{"formula": "tetragonal PtCrO₄", "sg": "I4₁md", "xc": "DFT (r2SCAN)", "stiffness coefficient c11 [GPa]": 484, "stiffness coefficient c12 [GPa]": 60.5, "stiffness coefficient c13 [GPa]": 178, "stiffness coefficient c33 [GPa]": 495, "stiffness coefficient c44 [GPa]": 120, "stiffness coefficient c66 [GPa]": 24.6}